Calculated properties

PET-OMat-S+D3(BJ) (machine-learned potential) predicts that HfZrS<sub>4</sub> (space group No. 11) has a unit-cell volume of 260.0 Å³ and a number of formula units Z of 2.
r2SCAN+U predicts that Sr3Fe2O5 (space group Cmmm) has a unit-cell volume of 283.8 Å³ and a number of atoms in the cell of 20.
PBE+U gives LiNiNbO4 (space group P4322) a unit-cell volume (Z = 4) of 314.4 Å³.
r2SCAN+U gives PdTiO<sub>3</sub> (space group No. 148) a unit-cell volume (hexagonal axes, Z = 6) of 340.2 Å³.
DFT (r2SCAN) gives D022-TiGa<sub>3</sub> (space group No. 139) a unit-cell volume of 123.5 Å³ and a number of formula units Z of 2.
DFT (r2SCAN) predicts that SrGaAs (space group No. 156) has a unit-cell volume of 78.06 Å³ and a number of atoms in the cell of 3.
r2SCAN+rVV10 gives NiCo<sub>3</sub>S<sub>4</sub> (space group No. 12) a unit-cell volume of 1325 Å³, a number of atoms in the cell of 96 and a volume per atom of 13.80 Å³.
DFT (r2SCAN) gives Sc<sub>3</sub>Hf<sub>3</sub>N<sub>5</sub> (space group No. 8) a unit-cell volume of 276.5 Å³ and a number of atoms in the cell of 22.
GFN1-xTB (tight binding) predicts that wurtzite GaP (space group No. 186) has a unit-cell volume of 90.14 Å³ and a number of formula units Z of 2.
DFT (r2SCAN) gives LaNi2 (space group I4/mmm) a unit-cell volume of 222.4 Å³, a number of atoms in the cell of 12 and a volume per atom of 18.53 Å³.
HSEsol predicts that alpha-RbN<sub>3</sub> has a unit-cell volume of 291.5 Å³ and a number of atoms in the cell of 16.
PET-OMAD-S (machine-learned potential) predicts that pyrite-type PbO<sub>2</sub> (space group No. 205) has a unit-cell volume of 156.6 Å³, a number of atoms in the cell of 12 and a volume per atom of 13.05 Å³.
DFT (r2SCAN) gives Zr<sub>6</sub>Si (space group No. 125) a unit-cell volume of 1527 Å³, a number of atoms in the cell of 70 and a volume per atom of 21.82 Å³.
DFT (r2SCAN) gives ordered Sn<sub>0.5</sub>Ge<sub>0.5</sub>O<sub>2</sub> (space group No. 65) a unit-cell volume of 128.6 Å³ and a number of atoms in the cell of 12.
PET-OMAD-S (machine-learned potential) predicts that B2 ScCu (space group Pm-3m) has a unit-cell volume (Z = 1) of 33.06 Å³ and a volume per atom of 16.53 Å³.
DFT (r2SCAN) gives ordered GeS<sub>0.25</sub>Se<sub>0.75</sub> (space group No. 123) a unit-cell volume of 172.2 Å³ and a number of atoms in the cell of 8.
DFT (PBEsol) gives LaGe<sub>2</sub>TaO<sub>8</sub> (space group No. 119) a unit-cell volume (Z = 2) of 302.7 Å³.
DFT (r2SCAN) gives MnMoN<sub>2</sub> (space group No. 194) (remark: not the ground state) a unit-cell volume (Z = 2) of 80.88 Å³ and a volume per atom of 10.11 Å³.
DFT (PBEsol) predicts that PdNiSi<sub>2</sub> (space group No. 25) has a unit-cell volume (Z = 3) of 152.4 Å³.
DFT (PBEsol) predicts that CsHClF (space group No. 46) has a unit-cell volume (16 atoms) of 386.0 Å³.
DFT-LDA predicts that ordered Sn<sub>0.25</sub>Si<sub>0.25</sub>Ge<sub>0.5</sub> (space group No. 115) has a unit-cell volume (4 atoms) of 94.69 Å³.
DFT (r2SCAN) predicts that TaCoNi (space group No. 74) has a unit-cell volume (12 atoms) of 151.4 Å³.
hybrid DFT (HSE06) gives BaLa<sub>2</sub>Hg<sub>3</sub> (space group No. 123) a unit-cell volume (Z = 1) of 192.1 Å³.
hybrid DFT (HSE06) gives sulvanite Cu<sub>3</sub>TaS<sub>4</sub> a unit-cell volume (8 atoms) of 173.7 Å³.
PBE+D3 gives In2GaAlSb4 (space group Cm) a unit-cell volume of 524.1 Å³, a number of atoms in the cell of 16 and a volume per atom of 32.75 Å³.
DFT (PBEsol) gives IrRu<sub>5</sub> (space group No. 65) a unit-cell volume of 161.4 Å³ and a number of atoms in the cell of 12.
DFT (r2SCAN) gives PdCuSb<sub>2</sub> (space group No. 164) a unit-cell volume of 80.16 Å³ and a number of atoms in the cell of 4.
DFT (r2SCAN) gives La<sub>2</sub>CI (space group No. 166) a unit-cell volume (hexagonal axes) of 327.6 Å³ and a number of formula units Z of 3.
DFT (PBE) gives MgTiO<sub>3</sub> (space group No. 140) a unit-cell volume of 212.7 Å³ and a number of atoms in the cell of 20.
DFT (PBE) gives cubic TlI a unit-cell volume of 78.31 Å³, a number of formula units Z of 1 and a volume per atom of 39.15 Å³.
DFT (PBEsol) predicts that Ba<sub>3</sub>P<sub>2</sub>O<sub>2</sub>S<sub>6</sub> (space group No. 164) has a unit-cell volume (13 atoms) of 306.8 Å³.
hybrid DFT (HSE06) gives CsCuHfSe<sub>3</sub> (space group No. 63) a unit-cell volume of 646.8 Å³ and a number of formula units Z of 4.